Simulation summary

Q: What does r2SCAN meta-GGA give for WMo2Fe [Cmmm]?
A: The energy above the hull (EAH) is 91 meV per atom, the energy of cohesion is 5.89 eV atom⁻¹, the DOS at the Fermi level is 0.51 per eV per atom, the bare Sommerfeld coefficient is 4.80 mJ/(mol K²), the ρ is 12.07 g cm⁻³ and the heat of formation with spin-orbit effects included is 0.092 eV atom⁻¹.

Task: estimate the r2SCAN meta-GGA result for CrV<sub>3</sub> [R-3m].
Answer: energy above the hull (EAH) 13 meV per atom, energy of cohesion 4.36 eV atom⁻¹, DOS at the Fermi level 0.81 per eV per atom, bare Sommerfeld coefficient 7.64 mJ/(mol K²) and ρ 6.52 g cm⁻³

Task: estimate the r2SCAN meta-GGA result for SnIr<sub>3</sub>Mg<sub>2</sub> [P-3m1].
Answer: energy above the hull (EAH) 0.0 meV per atom, energy of cohesion 5.10 eV atom⁻¹, DOS at the Fermi level 0.19 per eV per atom, bare Sommerfeld coefficient 2.64 mJ/(mol K²), ρ 13.43 g cm⁻³ and heat of formation with spin-orbit effects included -0.397 eV atom⁻¹

Q: What does r²SCAN+rVV10 give for Hg<sub>5</sub>TeSe<sub>4</sub> [P3m1]?
A: The energy above the hull (EAH) is 34 meV per atom, the energy of cohesion is 1.90 eV atom⁻¹, the DOS at the Fermi level is 0.03 per eV per atom, the bare Sommerfeld coefficient is 0.7 mJ/(mol K²), the ρ is 7.97 g cm⁻³ and the heat of formation with spin-orbit effects included is -0.214 eV atom⁻¹.

Task: estimate the r2SCAN meta-GGA result for IrCo [C2/m].
Answer: energy above the hull (EAH) 59 meV per atom, energy of cohesion 5.87 eV atom⁻¹, DOS at the Fermi level 1.01 per eV per atom, bare Sommerfeld coefficient 4.76 mJ/(mol K²), ρ 16.49 g cm⁻³ and heat of formation with spin-orbit effects included 0.051 eV atom⁻¹

Task: estimate the r2SCAN meta-GGA result for RuMgY<sub>2</sub>C [P4/mmm].
Answer: energy above the hull (EAH) 0.0 meV per atom, energy of cohesion 5.15 eV atom⁻¹, DOS at the Fermi level 0.31 per eV per atom, bare Sommerfeld coefficient 3.65 mJ/(mol K²) and ρ 5.27 g cm⁻³

Task: estimate the r2SCAN meta-GGA result for Cu<sub>3</sub>NiCa<sub>2</sub> [P6<sub>3</sub>/mmc].
Answer: energy above the hull (EAH) 36 meV per atom, energy of cohesion 3.49 eV atom⁻¹, DOS at the Fermi level 0.52 per eV per atom, bare Sommerfeld coefficient 7.38 mJ/(mol K²) and ρ 5.51 g cm⁻³

Q: What does r2SCAN meta-GGA give for Au5In [C2/m]?
A: The energy above the hull (EAH) is 5 meV per atom, the energy of cohesion is 3.34 eV atom⁻¹, the DOS at the Fermi level is 0.29 per eV per atom, the bare Sommerfeld coefficient is 4.14 mJ/(mol K²), the ρ is 16.82 g cm⁻³ and the heat of formation with spin-orbit effects included is -0.087 eV atom⁻¹.

Q: What does r²SCAN+rVV10 give for PuScCs<sub>2</sub>Br<sub>6</sub> [Fm-3m]?
A: The energy above the hull (EAH) is 61 meV per atom, the energy of cohesion is 3.71 eV atom⁻¹, the DOS at the Fermi level is 0.40 per eV per atom, the bare Sommerfeld coefficient is 9.5 mJ/(mol K²), the ρ is 4.84 g cm⁻³ and the heat of formation with spin-orbit effects included is -1.855 eV atom⁻¹.

Q: What does r2SCAN meta-GGA give for Ag<sub>2</sub>PdBa<sub>3</sub> [Pnma]?
A: The energy above the hull (EAH) is 11 meV per atom, the energy of cohesion is 3.02 eV atom⁻¹, the DOS at the Fermi level is 0.45 per eV per atom, the bare Sommerfeld coefficient is 6.30 mJ/(mol K²) and the ρ is 5.75 g cm⁻³.

Task: estimate the r2SCAN meta-GGA result for CdRb<sub>2</sub>CsF<sub>6</sub> [P-1].
Answer: energy above the hull (EAH) 50 meV per atom, energy of cohesion 3.35 eV atom⁻¹, DOS at the Fermi level 0.67 per eV per atom, bare Sommerfeld coefficient 15.7 mJ/(mol K²) and ρ 4.12 g cm⁻³

Q: What does r²SCAN+U give for V<sub>4</sub>EuCa<sub>3</sub>O<sub>12</sub> [Pm]?
A: The energy above the hull (EAH) is 0.0 meV per atom, the DOS at the Fermi level is 0.25 per eV per atom, the bare Sommerfeld coefficient is 11.8 mJ/(mol K²) and the ρ is 5.07 g cm⁻³.

Q: What does r2SCAN meta-GGA give for In<sub>5</sub>Ni<sub>2</sub>La [Immm]?
A: The energy above the hull (EAH) is 41 meV per atom, the energy of cohesion is 3.54 eV atom⁻¹, the DOS at the Fermi level is 0.35 per eV per atom, the bare Sommerfeld coefficient is 6.72 mJ/(mol K²) and the ρ is 8.02 g cm⁻³.

Task: estimate the r2SCAN meta-GGA result for In<sub>2</sub>Rh<sub>5</sub>Zr [I4/mmm].
Answer: energy above the hull (EAH) 88 meV per atom, energy of cohesion 5.25 eV atom⁻¹, DOS at the Fermi level 0.68 per eV per atom, bare Sommerfeld coefficient 12.72 mJ/(mol K²) and ρ 10.92 g cm⁻³

Q: What does r2SCAN meta-GGA give for Hf3Pd2CuAl3 [P-62m]?
A: The energy above the hull (EAH) is 36 meV per atom, the energy of cohesion is 5.30 eV atom⁻¹, the DOS at the Fermi level is 0.40 per eV per atom, the bare Sommerfeld coefficient is 8.46 mJ/(mol K²), the ρ is 9.74 g cm⁻³ and the heat of formation with spin-orbit effects included is -0.639 eV atom⁻¹.

Task: estimate the r2SCAN meta-GGA result for CuBiS [Pnma].
Answer: energy above the hull (EAH) 75 meV per atom, energy of cohesion 3.21 eV atom⁻¹, DOS at the Fermi level 0.03 per eV per atom, bare Sommerfeld coefficient 0.21 mJ/(mol K²), ρ 7.06 g cm⁻³ and heat of formation with spin-orbit effects included -0.148 eV atom⁻¹